Q: What does RPBE give for Sr₂SnSe₅ [P2₁2₁2]?
A: The unit cell volume is 1899 Å³, the number of formula units Z is 8 and the volume per atom is 29.67 Å³.

Q: What does PBEsol give for Cd2ZnS3 [Imm2]?
A: The volume of the unit cell (12 atoms) is 273.5 Å³.

Q: What does r2SCAN give for IrGe₄ [P3₁21]?
A: The unit-cell volume is 262.7 Å³ and the number of formula units Z is 3.

Q: What does WC give for Ta₇Ge [Pm-3]?
A: The volume of the conventional unit cell (Z = 1) is 140.3 Å³ and the volume per atom is 17.53 Å³.

Q: What does r2SCAN give for Sm₃SbO₇ [Cmcm]?
A: The volume of the conventional unit cell is 617.8 Å³, the number of atoms in the cell is 44 and the volume per atom is 14.04 Å³.

Task: estimate the LDA result for B2 FeSi.
Answer: cell volume V (Z = 1) 19.89 Å³

Task: estimate the r2SCAN result for PtSnSe [Pca2₁].
Answer: unit-cell volume (Z = 4) 252.3 Å³ and volume per atom 21.02 Å³

Task: estimate the MS-PBEl result for Ca2ScMoO6 [C2/m] (remark: doubtful).
Answer: cell volume V (Z = 2) 250.6 Å³ and volume per atom 12.53 Å³

Q: What does PBEsol give for ScS [Immm]?
A: The conventional cell volume is 68.39 Å³ and the number of atoms in the cell is 4.

Task: estimate the vdW-DF2 result for PtNi₃ [R-3m].
Answer: conventional cell volume (hexagonal axes) 162.8 Å³, number of formula units Z 3 and volume per atom 13.56 Å³

Task: estimate the r2SCAN result for Mg4Pd3Cu [Pmmm].
Answer: volume of the conventional unit cell (Z = 1) 124.9 Å³

Q: What does PBE give for cubic BaSnO₃?
A: The unit cell volume is 72.82 Å³ and the number of atoms in the cell is 5.

Q: What does optB86b-vdW give for AlCl₂F [Immm]?
A: The unit cell volume is 145.6 Å³ and the number of formula units Z is 2.

Task: estimate the r2SCAN+U+rVV10 result for CsCrPuCl₆ [C2].
Answer: unit cell volume 611.8 Å³ and number of atoms in the cell 18

Task: estimate the MACE-MPA-0 (machine-learned potential) result for Mg2BiCl [R3m].
Answer: volume of the unit cell (hexagonal axes, Z = 3) 336.1 Å³ and volume per atom 28.01 Å³

Q: What does r2SCAN give for V₅GaC₂ [P6₃/mmc]?
A: The cell volume is 186.4 Å³ and the number of formula units Z is 2.